Within r²SCAN, Co3ZnAl2 (space group P4/mmm) is found to have a plasma frequency of 3.86 eV, a rms Fermi velocity of 4.46 ×10⁵ m/s, a resistivity times mean free path of 15.6 ×10⁻¹⁶ Ω m², a lowest plasma frequency of 3.18 eV, a highest plasma frequency of 4.16 eV and a resistivity times mean free path along best axis of 13.4 ×10⁻¹⁶ Ω m². Y4Mg5 (space group I4/mmm, tetragonal) was studied in r²SCAN, where its plasma frequency equals 2.29 eV, its rms Fermi velocity equals 3.10 ×10⁵ m/s, its resistivity times mean free path equals 32.5 ×10⁻¹⁶ Ω m², its lowest plasma frequency equals 2.19 eV, its highest plasma frequency equals 2.47 eV and its resistivity times mean free path along best axis equals 28.0 ×10⁻¹⁶ Ω m².